C8H7Br2NO in P2_1/c by r²SCAN+rVV10 → electric field gradient V_zz at O -17.1 ×10²¹ V/m², electric field gradient asymmetry η at the oxygen nucleus 0.09, modulus of the oxygen nuclear quadrupole coupling e²Qq/h 10.6 MHz, highest O NQR frequency 3.16 MHz, electric field gradient V_zz at N -6.87 ×10²¹ V/m², electric field gradient asymmetry η at the nitrogen nucleus 0.46
Ca2 Ir1 Ni3 Sb4 in P-4m2 by r2SCAN → electric field gradient V_zz at Ca -0.41 ×10²¹ V/m², electric field gradient asymmetry η at the calcium nucleus 0.38, modulus of the calcium nuclear quadrupole coupling e²Qq/h 0.403 MHz, highest Ca NQR frequency 0.085 MHz
Ag1 Bi1 Ti6 in Amm2 by r2SCAN → electric field gradient V_zz at Ag 2.60 ×10²¹ V/m², electric field gradient asymmetry η at the silver nucleus 0.39, electric field gradient V_zz at Bi 8.93 ×10²¹ V/m², electric field gradient asymmetry η at the bismuth nucleus 0.56, modulus of the bismuth nuclear quadrupole coupling e²Qq/h 91.2 MHz, highest Bi NQR frequency 14.8 MHz
Ag1 Ce1 Cl6 Cs1 in P-31c by r²SCAN+rVV10 → electric field gradient V_zz at Cl -4.34 ×10²¹ V/m², electric field gradient asymmetry η at the chlorine nucleus 0.10, modulus of the chlorine nuclear quadrupole coupling e²Qq/h 8.58 MHz, highest Cl NQR frequency 4.30 MHz
AmBr2F in Cm by r²SCAN+rVV10 → electric field gradient V_zz at F -6.76 ×10²¹ V/m², electric field gradient asymmetry η at the fluorine nucleus 0.19
Ag4Au3Ga in Immm by r2SCAN → electric field gradient V_zz at Ga 1.68 ×10²¹ V/m², electric field gradient asymmetry η at the gallium nucleus 0.62, modulus of the gallium nuclear quadrupole coupling e²Qq/h 6.96 MHz, highest Ga NQR frequency 3.69 MHz
Bi4 Ca1 Ti3 in Fmmm by r2SCAN → electric field gradient V_zz at Ca -0.34 ×10²¹ V/m², electric field gradient asymmetry η at the calcium nucleus 0.62, modulus of the calcium nuclear quadrupole coupling e²Qq/h 0.334 MHz, highest Ca NQR frequency 0.069 MHz
Cl6 Na1 Th1 Tl1 in P-31c by r²SCAN+rVV10 → electric field gradient V_zz at Na 0.04 ×10²¹ V/m², electric field gradient asymmetry η at the sodium nucleus 0.00, modulus of the sodium nuclear quadrupole coupling e²Qq/h 0.101 MHz, highest Na NQR frequency 0.051 MHz, electric field gradient V_zz at Tl 1.29 ×10²¹ V/m², electric field gradient asymmetry η at the thallium nucleus 0.00
Sr2Zn2O2SeS in P3m1 by r2SCAN → electric field gradient V_zz at Se -7.39 ×10²¹ V/m², electric field gradient asymmetry η at the selenium nucleus 0.00, electric field gradient V_zz at S -6.24 ×10²¹ V/m², electric field gradient asymmetry η at the sulfur nucleus 0.00, modulus of the sulfur nuclear quadrupole coupling e²Qq/h 10.5 MHz, highest S NQR frequency 5.23 MHz
La4 P2 Se1 in R-3m by r²SCAN+rVV10 → electric field gradient V_zz at P 0.34 ×10²¹ V/m², electric field gradient asymmetry η at the phosphorus nucleus 0.00, electric field gradient V_zz at Se -0.58 ×10²¹ V/m², electric field gradient asymmetry η at the selenium nucleus 0.00
In1 Si1 Y1 in Cmcm by r2SCAN → electric field gradient V_zz at Si -3.60 ×10²¹ V/m², electric field gradient asymmetry η at the silicon nucleus 0.98
C13H24N2O in P2/c by r²SCAN+rVV10 → electric field gradient V_zz at O 11.8 ×10²¹ V/m², electric field gradient asymmetry η at the oxygen nucleus 0.99, modulus of the oxygen nuclear quadrupole coupling e²Qq/h 7.29 MHz, highest O NQR frequency 1.93 MHz, electric field gradient V_zz at N -9.36 ×10²¹ V/m², electric field gradient asymmetry η at the nitrogen nucleus 0.24
Bi4 O11 V2 in P2_1/c by r2SCAN → electric field gradient V_zz at V 6.02 ×10²¹ V/m², electric field gradient asymmetry η at the vanadium nucleus 0.63, modulus of the vanadium nuclear quadrupole coupling e²Qq/h 7.57 MHz, highest V NQR frequency 1.55 MHz
Ag2 In1 Sc1 in P6_3/mmc by r2SCAN → electric field gradient V_zz at In 17.4 ×10²¹ V/m², electric field gradient asymmetry η at the indium nucleus 0.00, modulus of the indium nuclear quadrupole coupling e²Qq/h 324 MHz, highest In NQR frequency 54.1 MHz
Bi1 Co3 O8 in C2/m by r²SCAN+U → electric field gradient V_zz at Bi -44.2 ×10²¹ V/m², electric field gradient asymmetry η at the bismuth nucleus 0.04, modulus of the bismuth nuclear quadrupole coupling e²Qq/h 451 MHz, highest Bi NQR frequency 75.1 MHz
K1 Se4 Sr1 V1 in P2_1/m by r²SCAN+rVV10 → electric field gradient V_zz at K 0.39 ×10²¹ V/m², electric field gradient asymmetry η at the potassium nucleus 0.18, modulus of the potassium nuclear quadrupole coupling e²Qq/h 0.575 MHz, highest K NQR frequency 0.289 MHz, electric field gradient V_zz at Sr 3.57 ×10²¹ V/m², electric field gradient asymmetry η at the strontium nucleus 0.71